With r2SCAN meta-GGA, we obtain for ZrCuAl2 in No. 123 an energy above hull of 77 meV/atom, a cohesive energy of 4.64 eV/atom, a states at Fermi level of 0.36 per eV per atom, an unenhanced Sommerfeld coefficient of 3.36 mJ/(mol K²) and a density of 5.34 g/cm³.

Calculations on Sc2MgNi2 in P4/mbm with r2SCAN meta-GGA yield an energy above hull of 21 meV/atom, a cohesive energy of 4.17 eV/atom, a states at Fermi level of 0.85 per eV per atom, an unenhanced Sommerfeld coefficient of 10.05 mJ/(mol K²) and a density of 4.51 g/cm³.